Simulation summary

* Sr2CaAu4Ga3 [P-4m2]: DFT (r2SCAN) Ca quadrupolar coupling magnitude 2.08 MHz, highest pure quadrupole resonance frequency of calcium 0.445 MHz
* orthorhombic LuScS2Cl2 [Pmm2]: r2SCAN+rVV10 Sc quadrupolar coupling magnitude 5.73 MHz, highest pure quadrupole resonance frequency of scandium 1.19 MHz
* monoclinic Na3Mn2ScSe6 [C2/m]: DFT (r2SCAN) Sc quadrupolar coupling magnitude 1.77 MHz, highest pure quadrupole resonance frequency of scandium 0.378 MHz
* monoclinic C5H5NO3SZn [P21/c]: r2SCAN+rVV10 Zn quadrupolar coupling magnitude 7.92 MHz, highest pure quadrupole resonance frequency of zinc 2.30 MHz, sulfur electric field gradient (Vzz) -21.2 ×10²¹ V/m², EFG asymmetry (S) 0.02, S quadrupolar coupling magnitude 35.6 MHz, highest pure quadrupole resonance frequency of sulfur 17.8 MHz
* rhombohedral KLiHg2Br6 [R-3]: r2SCAN+rVV10 Li quadrupolar coupling magnitude 0.0066 MHz, highest pure quadrupole resonance frequency of lithium 0.0033 MHz, bromine electric field gradient (Vzz) 37.3 ×10²¹ V/m², EFG asymmetry (Br) 0.17, Br quadrupolar coupling magnitude 278 MHz, highest pure quadrupole resonance frequency of bromine 140 MHz
* tetragonal CaLa2MgRu [P4/mmm]: DFT (r2SCAN) La quadrupolar coupling magnitude 47.9 MHz, highest pure quadrupole resonance frequency of lanthanum 9.87 MHz, magnesium electric field gradient (Vzz) -3.46 ×10²¹ V/m², EFG asymmetry (Mg) 0.00, Mg quadrupolar coupling magnitude 16.6 MHz, highest pure quadrupole resonance frequency of magnesium 4.99 MHz
* orthorhombic La5Bi2Sb2 [Cmce]: r2SCAN+rVV10 Sb quadrupolar coupling magnitude 68.6 MHz, highest pure quadrupole resonance frequency of antimony 18.7 MHz
* Cs2RbRuO4 [C2]: DFT (r2SCAN) Ru quadrupolar coupling magnitude 12.4 MHz, highest pure quadrupole resonance frequency of ruthenium 3.70 MHz
* monoclinic CsTcHCl6 [Cm]: r2SCAN+rVV10 Tc quadrupolar coupling magnitude 30.8 MHz, highest pure quadrupole resonance frequency of technetium 5.14 MHz, hydrogen electric field gradient (Vzz) 0.93 ×10²¹ V/m², EFG asymmetry (H) 0.14, H quadrupolar coupling magnitude 0.065 MHz, highest pure quadrupole resonance frequency of hydrogen 0.051 MHz
* CoRuP [Pnma]: DFT (r2SCAN) Ru quadrupolar coupling magnitude 49.1 MHz, highest pure quadrupole resonance frequency of ruthenium 13.4 MHz, phosphorus electric field gradient (Vzz) 1.59 ×10²¹ V/m², EFG asymmetry (P) 0.52
* orthorhombic SrIrB [Cmce]: DFT (r2SCAN) B quadrupolar coupling magnitude 1.95 MHz, highest pure quadrupole resonance frequency of boron 1.12 MHz
* MnCu2Zn6 [C2/m]: DFT (r2SCAN) Cu quadrupolar coupling magnitude 3.12 MHz, highest pure quadrupole resonance frequency of copper 1.58 MHz
* orthorhombic Rb2LiAlAs2 [Ibam]: r2SCAN+rVV10 Li quadrupolar coupling magnitude 0.116 MHz, highest pure quadrupole resonance frequency of lithium 0.058 MHz, aluminum electric field gradient (Vzz) -0.187 ×10²¹ V/m², EFG asymmetry (Al) 0.14, Al quadrupolar coupling magnitude 0.663 MHz, highest pure quadrupole resonance frequency of aluminum 0.198 MHz
* Sr2Cu4Ga3Al [P-4m2]: DFT (r2SCAN) Al quadrupolar coupling magnitude 4.87 MHz, highest pure quadrupole resonance frequency of aluminum 1.46 MHz
* NaCrGe2O6 [C2/c]: r2SCAN+U Cr quadrupolar coupling magnitude 2.97 MHz, highest pure quadrupole resonance frequency of chromium 1.70 MHz, germanium electric field gradient (Vzz) -6.80 ×10²¹ V/m², EFG asymmetry (Ge) 0.30, Ge quadrupolar coupling magnitude 32.2 MHz, highest pure quadrupole resonance frequency of germanium 5.33 MHz
* hexagonal ZnGa3Al3 [P63/m]: DFT (r2SCAN) Ga quadrupolar coupling magnitude 9.35 MHz, highest pure quadrupole resonance frequency of gallium 4.89 MHz, aluminum electric field gradient (Vzz) -0.43 ×10²¹ V/m², EFG asymmetry (Al) 0.49, Al quadrupolar coupling magnitude 1.52 MHz, highest pure quadrupole resonance frequency of aluminum 0.436 MHz
* orthorhombic ScMg2Ag2 [Cmmm]: DFT (r2SCAN) Mg quadrupolar coupling magnitude 1.97 MHz, highest pure quadrupole resonance frequency of magnesium 0.555 MHz, silver electric field gradient (Vzz) -1.58 ×10²¹ V/m², EFG asymmetry (Ag) 0.58
* tetragonal MnNi7As2 [I4/mmm]: DFT (r2SCAN) As quadrupolar coupling magnitude 1.37 MHz, highest pure quadrupole resonance frequency of arsenic 0.684 MHz
* LaMg4Ni [Pmma]: DFT (r2SCAN) Ni quadrupolar coupling magnitude 24.2 MHz, highest pure quadrupole resonance frequency of nickel 12.1 MHz
* C22H28N2NiO10 [P-1]: r2SCAN+rVV10 Ni quadrupolar coupling magnitude 11.3 MHz, highest pure quadrupole resonance frequency of nickel 5.69 MHz
* tetragonal SrLa2AlO [P4/mmm]: r2SCAN+rVV10 La quadrupolar coupling magnitude 55.1 MHz, highest pure quadrupole resonance frequency of lanthanum 11.8 MHz, aluminum electric field gradient (Vzz) 0.13 ×10²¹ V/m², EFG asymmetry (Al) 0.00, Al quadrupolar coupling magnitude 0.464 MHz, highest pure quadrupole resonance frequency of aluminum 0.139 MHz
* hexagonal TiNbCAs [P63mc]: DFT (r2SCAN) Nb quadrupolar coupling magnitude 6.41 MHz, highest pure quadrupole resonance frequency of niobium 1.07 MHz, carbon electric field gradient (Vzz) 0.21 ×10²¹ V/m², EFG asymmetry (C) 0.00, arsenic electric field gradient (Vzz) -6.25 ×10²¹ V/m², EFG asymmetry (As) 0.00
* MgMnTi(PO4)3 [Cc]: r2SCAN+U Mn quadrupolar coupling magnitude 60.8 MHz, highest pure quadrupole resonance frequency of manganese 17.6 MHz, titanium electric field gradient (Vzz) -0.83 ×10²¹ V/m², EFG asymmetry (Ti) 0.78, Ti quadrupolar coupling magnitude 4.99 MHz, highest pure quadrupole resonance frequency of titanium 0.998 MHz
* orthorhombic BaVSe3 [Cmc21]: r2SCAN+rVV10 V quadrupolar coupling magnitude 6.86 MHz, highest pure quadrupole resonance frequency of vanadium 1.43 MHz